okayamalite (Ca2SiB2O7) | r2SCAN meta-GGA | cell volume (24 atoms) 242.4 Å³
rhombohedral Hf-V-Mn compound Hf2VMn3 (R-3m, No. 166) | r2SCAN meta-GGA | cell volume (hexagonal axes, Z = 3) 284.0 Å³
monoclinic SnAsSe (C2/m, No. 12) | r²SCAN+rVV10 | cell volume 336.7 Å³ | number of atoms in the cell 12 | volume per atom 28.06 Å³
TiWSi4 (Amm2) | GGA-PBEsol | cell volume (Z = 2) 165.4 Å³